Calculated properties

At the r²SCAN level, the (100) surface of Ba5Si8O21 in C2/c (ending in O over Ba, from the bulk band edges) shows a surface electron affinity of 1.25 eV.

According to HSE06, the (11-1) surface of ordered BeSnAs1.5P0.5 in C2 (As-terminated, with BeSn beneath, from the bulk band edges) has a surface electron affinity of 3.86 eV.

At the HSE06 level, the (001) surface of VPS4 in C2/m (ending in 2 S over S, from the bulk band edges) shows a surface electron affinity of 4.67 eV.

At the r²SCAN+U level, the (010) surface of AlWO4 in Cmmm (O-terminated, with AlWO2 beneath, from the bulk band edges) shows a surface electron affinity of 4.51 eV.

According to r²SCAN, the (0001) surface of K3(CO3)F in R-3c (terminated by half a plane of F, with K3CO3 beneath, from the bulk band edges) has a surface electron affinity of 0.04 eV.

At the HSE06 level, the (001) surface of CuGa2AsTe2 in I-4m2 (terminated by half a plane of Cu, with Te beneath, from the bulk band edges) shows a surface electron affinity of 3.84 eV.

At the r²SCAN level, the (100) surface of alpha-ZnP2O6 in C2/c (terminated by half a plane of Zn, with O beneath, from the bulk band edges) shows a surface electron affinity of 1.41 eV.

At the r²SCAN level, the (010) surface of α-RuP4 (P-terminated, with P and Ru beneath, from the bulk band edges) shows a surface electron affinity of 4.48 eV.

At the r²SCAN level, the (110) surface of Mg3Nb2O8 in Cmce (O-terminated, with half a plane of O and MgNbO beneath, from the bulk band edges) shows a surface electron affinity of 3.41 eV.

At the r²SCAN level, the (0001) surface of α-Zr2N2S (terminated by half a plane of S, with Zr beneath, from the bulk band edges) shows a surface electron affinity of 5.44 eV.

According to r²SCAN, the (101) surface of ordered CuGa0.5Al0.5Se2 in I-4 (Se-terminated, with Ga, Se and Al beneath, from the bulk band edges) has a surface electron affinity of 4.24 eV.

According to HSE06, the (001) surface of LiSiB6 in Cmce (ending in LiB2 over B, from the bulk band edges) has a surface electron affinity of 3.37 eV.

According to r²SCAN, a two-dimensional crystal of VPt3S2Se6 has an electron affinity of 5.09 eV.

According to r²SCAN, the (01-15) surface of Nb2Ru3Ge2 in R3m (Nb-terminated, with Ru and Ge beneath, from the bulk band edges) has a surface electron affinity of 3.65 eV.

At the r²SCAN+rVV10 level, the (001) surface of AgIn3P2Te2 in P-4m2 (ending in half a plane of Ag over Te, from the bulk band edges) shows a surface electron affinity of 4.45 eV.

At the r²SCAN+rVV10 level, the (011) surface of C13H10CdFNO5 in P-1 (H-terminated, with CH2 beneath, from the bulk band edges) shows a surface electron affinity of 3.04 eV.